Computed values

r²SCAN+U+rVV10 run on TcMnO3 (Pnma) finished: unit cell volume (20 atoms) = 213.0 Å³
r²SCAN+rVV10 run on Ca2Cs3Br2Cl5 (I4/mmm) finished: unit cell volume (24 atoms) = 819.6 Å³, volume per atom = 34.15 Å³
r²SCAN run on In2C3N6 (R-3c) finished: unit cell volume (hexagonal axes) = 929.9 Å³, number of formula units Z = 6
SevenNet-0+D3(BJ) (machine-learned potential) run on Cd4Se3Te (P3m1) finished: unit cell volume = 241.1 Å³, number of formula units Z = 1, volume per atom = 30.14 Å³